Calculated properties

Calculations on BaSiAs2 (I-42d) with r2SCAN+rVV10 yield a mean atoms-in-molecules (AIM) basin volume for Ba of 27.8 Å^3, a mean atoms-in-molecules (AIM) basin volume for Si of 14.3 Å^3 and a mean atoms-in-molecules (AIM) basin volume for As of 32.4 Å^3. With r2SCAN+rVV10, we obtain for Bi<sub>2</sub>In<sub>2</sub>Cs (No. 139) a mean atoms-in-molecules (AIM) basin volume for Cs of 41.5 Å^3, a mean atoms-in-molecules (AIM) basin volume for In of 29.3 Å^3 and a mean atoms-in-molecules (AIM) basin volume for Bi of 44.9 Å^3. Calculations on C<sub>11</sub>H<sub>8</sub>BrNO<sub>3</sub> (No. 2) with r2SCAN+rVV10 yield a mean atoms-in-molecules (AIM) basin volume for C of 9.2 Å^3, a mean atoms-in-molecules (AIM) basin volume for H of 5.8 Å^3, a mean atoms-in-molecules (AIM) basin volume for O of 16.3 Å^3, a mean atoms-in-molecules (AIM) basin volume for N of 20.7 Å^3 and a mean atoms-in-molecules (AIM) basin volume for Br of 34.3 Å^3. Calculations on Rb2HfO2(OH)2 (C2/m) with r2SCAN yield a mean atoms-in-molecules (AIM) basin volume for Rb of 23.8 Å^3, a mean atoms-in-molecules (AIM) basin volume for Hf of 10.1 Å^3, a mean atoms-in-molecules (AIM) basin volume for O of 16.8 Å^3 and a mean atoms-in-molecules (AIM) basin volume for H of 2.5 Å^3. With r2SCAN+rVV10, we obtain for SrLiRbCl<sub>4</sub> (No. 11) a mean atoms-in-molecules (AIM) basin volume for Rb of 28.6 Å^3, a mean atoms-in-molecules (AIM) basin volume for Li of 3.3 Å^3, a mean atoms-in-molecules (AIM) basin volume for Sr of 18.8 Å^3 and a mean atoms-in-molecules (AIM) basin volume for Cl of 34.6 Å^3. With r2SCAN+rVV10, we obtain for K2UO2Br4 (C2/m) a mean atoms-in-molecules (AIM) basin volume for K of 22.2 Å^3, a mean atoms-in-molecules (AIM) basin volume for U of 16.9 Å^3, a mean atoms-in-molecules (AIM) basin volume for O of 18.8 Å^3 and a mean atoms-in-molecules (AIM) basin volume for Br of 38.4 Å^3. Calculations on tetragonal strontium chromite with r2SCAN+U yield a mean atoms-in-molecules (AIM) basin volume for Sr of 14.7 Å^3, a mean atoms-in-molecules (AIM) basin volume for Cr of 6.6 Å^3 and a mean atoms-in-molecules (AIM) basin volume for O of 11.4 Å^3. Calculations on ZnCuSr (No. 187) with r2SCAN yield a mean atoms-in-molecules (AIM) basin volume for Sr of 20.6 Å^3, a mean atoms-in-molecules (AIM) basin volume for Cu of 25.2 Å^3 and a mean atoms-in-molecules (AIM) basin volume for Zn of 25.2 Å^3. Calculations on Zr2Zn7 (R-3m) with r2SCAN yield a mean atoms-in-molecules (AIM) basin volume for Zr of 16.8 Å^3 and a mean atoms-in-molecules (AIM) basin volume for Zn of 15.4 Å^3. Calculations on GaLaSe<sub>2</sub> (No. 6) with r2SCAN+rVV10 yield a mean atoms-in-molecules (AIM) basin volume for La of 21.2 Å^3, a mean atoms-in-molecules (AIM) basin volume for Ga of 18.4 Å^3 and a mean atoms-in-molecules (AIM) basin volume for Se of 29.4 Å^3. Calculations on Rb3Ce3MgSe8 (R-3m) with r2SCAN+rVV10 yield a mean atoms-in-molecules (AIM) basin volume for Rb of 29.2 Å^3, a mean atoms-in-molecules (AIM) basin volume for Ce of 20.0 Å^3, a mean atoms-in-molecules (AIM) basin volume for Mg of 6.6 Å^3 and a mean atoms-in-molecules (AIM) basin volume for Se of 39.7 Å^3. With r2SCAN, we obtain for Ti<sub>2</sub>ZnSrO<sub>6</sub> (No. 15) a mean atoms-in-molecules (AIM) basin volume for Sr of 17.5 Å^3, a mean atoms-in-molecules (AIM) basin volume for Zn of 11.7 Å^3, a mean atoms-in-molecules (AIM) basin volume for Ti of 7.9 Å^3 and a mean atoms-in-molecules (AIM) basin volume for O of 16.6 Å^3. Calculations on Ba2NiCuZn6 (Fm-3m) with r2SCAN yield a mean atoms-in-molecules (AIM) basin volume for Ba of 27.1 Å^3, a mean atoms-in-molecules (AIM) basin volume for Ni of 16.3 Å^3, a mean atoms-in-molecules (AIM) basin volume for Cu of 17.2 Å^3 and a mean atoms-in-molecules (AIM) basin volume for Zn of 21.2 Å^3. Calculations on SrCaBi (P4/nmm) with r2SCAN+rVV10 yield a mean atoms-in-molecules (AIM) basin volume for Sr of 23.9 Å^3, a mean atoms-in-molecules (AIM) basin volume for Ca of 17.7 Å^3 and a mean atoms-in-molecules (AIM) basin volume for Bi of 60.7 Å^3. Calculations on Rb₄LiNp₃O₁₂ (No. 139) with r2SCAN+U yield a mean atoms-in-molecules (AIM) basin volume for Rb of 22.7 Å^3, a mean atoms-in-molecules (AIM) basin volume for Li of 4.3 Å^3, a mean atoms-in-molecules (AIM) basin volume for Np of 13.7 Å^3 and a mean atoms-in-molecules (AIM) basin volume for O of 15.3 Å^3. With r2SCAN, we obtain for KEuMnH6 (F-43m) a mean atoms-in-molecules (AIM) basin volume for K of 17.7 Å^3, a mean atoms-in-molecules (AIM) basin volume for Eu of 20.9 Å^3, a mean atoms-in-molecules (AIM) basin volume for Mn of 10.8 Å^3 and a mean atoms-in-molecules (AIM) basin volume for H of 9.8 Å^3. With r2SCAN, we obtain for Hf2FeRu (P4/mmm) a mean atoms-in-molecules (AIM) basin volume for Hf of 13.4 Å^3, a mean atoms-in-molecules (AIM) basin volume for Fe of 17.1 Å^3 and a mean atoms-in-molecules (AIM) basin volume for Ru of 20.9 Å^3. Calculations on Au<sub>6</sub>PdBa<sub>2</sub>Si (No. 166) with r2SCAN yield a mean atoms-in-molecules (AIM) basin volume for Ba of 27.6 Å^3, a mean atoms-in-molecules (AIM) basin volume for Pd of 20.1 Å^3, a mean atoms-in-molecules (AIM) basin volume for Au of 26.0 Å^3 and a mean atoms-in-molecules (AIM) basin volume for Si of 9.9 Å^3. Calculations on niobium dioxyfluoride (No. 9) with r2SCAN yield a mean atoms-in-molecules (AIM) basin volume for Nb of 9.2 Å^3, a mean atoms-in-molecules (AIM) basin volume for O of 16.3 Å^3 and a mean atoms-in-molecules (AIM) basin volume for F of 15.1 Å^3. With r2SCAN, we obtain for SnGa<sub>3</sub>In<sub>3</sub> (No. 176) a mean atoms-in-molecules (AIM) basin volume for In of 24.6 Å^3, a mean atoms-in-molecules (AIM) basin volume for Ga of 20.6 Å^3 and a mean atoms-in-molecules (AIM) basin volume for Sn of 27.4 Å^3. Calculations on Ba2HfZrN4 (P4mm) with r2SCAN yield a mean atoms-in-molecules (AIM) basin volume for Ba of 25.7 Å^3, a mean atoms-in-molecules (AIM) basin volume for Hf of 11.7 Å^3, a mean atoms-in-molecules (AIM) basin volume for Zr of 11.8 Å^3 and a mean atoms-in-molecules (AIM) basin volume for N of 17.5 Å^3. Calculations on C<sub>20</sub>H<sub>16</sub>N<sub>2</sub>O (No. 2) with r2SCAN+rVV10 yield a mean atoms-in-molecules (AIM) basin volume for C of 9.9 Å^3, a mean atoms-in-molecules (AIM) basin volume for H of 6.8 Å^3, a mean atoms-in-molecules (AIM) basin volume for O of 15.0 Å^3 and a mean atoms-in-molecules (AIM) basin volume for N of 15.9 Å^3. Calculations on CuRh<sub>2</sub>Cr (No. 123) with r2SCAN yield a mean atoms-in-molecules (AIM) basin volume for Cr of 9.8 Å^3, a mean atoms-in-molecules (AIM) basin volume for Rh of 15.8 Å^3 and a mean atoms-in-molecules (AIM) basin volume for Cu of 11.0 Å^3. With r2SCAN, we obtain for BaZnOSe (Cmcm) a mean atoms-in-molecules (AIM) basin volume for Ba of 24.8 Å^3, a mean atoms-in-molecules (AIM) basin volume for Zn of 12.1 Å^3, a mean atoms-in-molecules (AIM) basin volume for O of 15.0 Å^3 and a mean atoms-in-molecules (AIM) basin volume for Se of 31.9 Å^3. With r2SCAN, we obtain for NbSrO<sub>3</sub> (No. 140) a mean atoms-in-molecules (AIM) basin volume for Sr of 16.4 Å^3, a mean atoms-in-molecules (AIM) basin volume for Nb of 9.8 Å^3 and a mean atoms-in-molecules (AIM) basin volume for O of 13.1 Å^3. With r2SCAN+rVV10, we obtain for NpK<sub>3</sub>Cs<sub>2</sub>S<sub>6</sub> (No. 12) a mean atoms-in-molecules (AIM) basin volume for Cs of 38.4 Å^3, a mean atoms-in-molecules (AIM) basin volume for K of 23.3 Å^3, a mean atoms-in-molecules (AIM) basin volume for Np of 16.8 Å^3 and a mean atoms-in-molecules (AIM) basin volume for S of 36.1 Å^3. With r2SCAN+U+rVV10, we obtain for CrBiO<sub>4</sub> (No. 13) a mean atoms-in-molecules (AIM) basin volume for Bi of 16.9 Å^3, a mean atoms-in-molecules (AIM) basin volume for Cr of 7.9 Å^3 and a mean atoms-in-molecules (AIM) basin volume for O of 15.4 Å^3. Calculations on scandium monoxide (No. 194) with r2SCAN yield a mean atoms-in-molecules (AIM) basin volume for Sc of 10.4 Å^3 and a mean atoms-in-molecules (AIM) basin volume for O of 11.7 Å^3. With r2SCAN, we obtain for SnRuMnNb (No. 216) a mean atoms-in-molecules (AIM) basin volume for Nb of 14.8 Å^3, a mean atoms-in-molecules (AIM) basin volume for Mn of 12.6 Å^3, a mean atoms-in-molecules (AIM) basin volume for Ru of 19.0 Å^3 and a mean atoms-in-molecules (AIM) basin volume for Sn of 18.3 Å^3. Calculations on CaSb<sub>3</sub>O<sub>13</sub>P<sub>3</sub> (No. 11) with r2SCAN yield a mean atoms-in-molecules (AIM) basin volume for Ca of 14.8 Å^3, a mean atoms-in-molecules (AIM) basin volume for Sb of 17.6 Å^3, a mean atoms-in-molecules (AIM) basin volume for P of 2.9 Å^3 and a mean atoms-in-molecules (AIM) basin volume for O of 17.1 Å^3. With r2SCAN+rVV10, we obtain for rock-salt terbium bismuthide a mean atoms-in-molecules (AIM) basin volume for Tb of 19.3 Å^3 and a mean atoms-in-molecules (AIM) basin volume for Bi of 43.0 Å^3. Calculations on CaMnO2 (R-3m) with r2SCAN+U yield a mean atoms-in-molecules (AIM) basin volume for Ca of 11.0 Å^3, a mean atoms-in-molecules (AIM) basin volume for Mn of 10.3 Å^3 and a mean atoms-in-molecules (AIM) basin volume for O of 13.9 Å^3.